Simulation summary

r2SCAN meta-GGA run on Cs2Se3 [Cmc21] finished: volume of the unit cell = 782.2 Å³, number of formula units Z = 4
DFT-LDA run on Ag6As2O6SeS [R3, no. 146] finished: volume of the unit cell (hexagonal axes) = 785.8 Å³, number of atoms in the cell = 48
DFT (PBEsol) run on Mg2PdAl [P63/mmc] finished: volume of the unit cell = 142.6 Å³, number of formula units Z = 2, volume per atom = 17.82 Å³
r2SCAN+rVV10 run on CaPb2ZnTe2O12 [P-3, no. 147] finished: volume of the unit cell = 230.8 Å³, number of atoms in the cell = 18
r2SCAN meta-GGA run on Na2N2Cl [C2/m, no. 12] finished: volume of the unit cell = 167.0 Å³, number of atoms in the cell = 10
r2SCAN meta-GGA run on Ca2In3GaB4O14 [R3, no. 146] finished: volume of the unit cell (hexagonal axes) = 1107 Å³, number of formula units Z = 3
r2SCAN meta-GGA run on Mn8SnC4 [I4/m, no. 87] finished: volume of the unit cell (Z = 2) = 294.3 Å³
r2SCAN meta-GGA run on Pt5GeSb [P4/mmm, no. 123] finished: volume of the unit cell = 118.6 Å³, number of atoms in the cell = 7, volume per atom = 16.94 Å³
r2SCAN meta-GGA run on Cs3BiV2O8 [P-3m1, no. 164] finished: volume of the unit cell = 274.8 Å³, number of formula units Z = 1
HSE06 hybrid DFT run on PbHfO3 [R-3] finished: volume of the unit cell (hexagonal axes, 30 atoms) = 586.5 Å³
PET-OMAD-S (machine-learned potential) run on Nb4Ga3 [P6/mmm] finished: volume of the unit cell = 112.9 Å³, number of formula units Z = 1, volume per atom = 16.13 Å³
r2SCAN meta-GGA run on CsNi3AuS2 [R-3m, no. 166] finished: volume of the unit cell (hexagonal axes) = 492.0 Å³, number of formula units Z = 3
r2SCAN meta-GGA run on orthorhombic perovskite strontium zirconate [Pnma, no. 62] finished: volume of the unit cell = 278.6 Å³, number of atoms in the cell = 20
r2SCAN meta-GGA run on Ti5Cu [Cmmm, no. 65] finished: volume of the unit cell (12 atoms) = 196.1 Å³
PET-OMat-S (machine-learned potential) run on Sn2Cu [Fm-3m] finished: volume of the unit cell (12 atoms) = 274.4 Å³
DFT-LDA run on KYTe2 [R-3m, no. 166] finished: volume of the unit cell (hexagonal axes, 12 atoms) = 391.0 Å³
r2SCAN meta-GGA run on face-centered cubic zirconium finished: volume of the unit cell = 93.32 Å³, number of atoms in the cell = 4
EAM (force field) run on Cu3Al [P4/mmm] finished: volume of the unit cell = 47.93 Å³, number of atoms in the cell = 4
DFT (PBE) run on tantalum carbide [Immm, no. 71] finished: volume of the unit cell = 44.91 Å³, number of atoms in the cell = 4, volume per atom = 11.23 Å³
r2SCAN meta-GGA run on Y2Pt4InAl [P-3m1, no. 164] finished: volume of the unit cell = 155.6 Å³, number of formula units Z = 1
DFT-LDA run on ScPt2Al3 [P6/mmm, no. 191] finished: volume of the unit cell = 96.70 Å³, number of formula units Z = 1, volume per atom = 16.12 Å³
r2SCAN meta-GGA run on MgRu4Sb12 [Im-3] finished: volume of the unit cell (Z = 2) = 813.3 Å³, volume per atom = 23.92 Å³
BLYP run on HgSb4S8 [C2/c, no. 15] (remark: it relaxed far from the starting structure) finished: volume of the unit cell (104 atoms) = 3657 Å³, volume per atom = 35.16 Å³
r2SCAN+U run on RbV2(PO4)3 [C2] finished: volume of the unit cell (Z = 4) = 923.8 Å³
PBEsol+D3 run on Nowotny–Juza lithium zinc arsenide finished: volume of the unit cell = 199.4 Å³, number of atoms in the cell = 12
PBE+U run on BaTlVO4 [Pnma] finished: volume of the unit cell (Z = 4) = 509.3 Å³
MS2 run on RuNiCu2Al4 [Pmmm, no. 47] finished: volume of the unit cell (8 atoms) = 101.0 Å³
MACE-MPA-0 (machine-learned potential) run on CsSeO4 [I41/amd] (remark: doubtful: it relaxed to a cell whose proportions differ from the given one's by over 8%) finished: volume of the unit cell (Z = 4) = 571.5 Å³
AM05 run on sulvanite-type copper vanadium selenide finished: volume of the unit cell = 170.7 Å³, number of atoms in the cell = 8
r2SCAN meta-GGA run on ordered Mg0.75Zn0.25Se [R-3m, no. 166] finished: volume of the unit cell (hexagonal axes) = 480.4 Å³, number of atoms in the cell = 24
MACE-MPA-0+D3(BJ) (machine-learned potential) run on US2Cl2 [R-3m, no. 166] finished: volume of the unit cell (hexagonal axes, Z = 3) = 430.1 Å³
MACE-MPA-0 (machine-learned potential) run on In2PN [P-4m2] finished: volume of the unit cell = 81.83 Å³, number of formula units Z = 1